DFT results

cristobalite-type BAsO4 (space group I-4), at 300 K | r2SCAN | frequency at which the normalised accumulated lattice thermal conductivity reaches 50% 95 1/cm | frequency at which the normalised accumulated lattice thermal conductivity reaches 90% 190 1/cm
TmAgSn (space group P-62m, No. 189) | r2SCAN | worst-axis resistivity scaling figure of merit ρ<sub>0</sub> × λ 104 ×10⁻¹⁶ Ω m²
RbScO<sub>2</sub> (space group P4/nmm, No. 129), under 3 GPa | PBEsol | calculated smallest valence-to-conduction band gap at the same k-point 3.524 eV
Zn<sub>4</sub>V<sub>2</sub>O<sub>9</sub> (space group P2<sub>1</sub>, No. 4), point defect N<sub>O</sub>, 2a position with (x, y, z) = (0.01, 0.18, 0.08) | r²SCAN with HSE06 band edges | N<sub>unpaired</sub> (q = +1) 0.00 | N<sub>unpaired</sub> (q = 0) 1 | N<sub>unpaired</sub> (q = -1) 0.00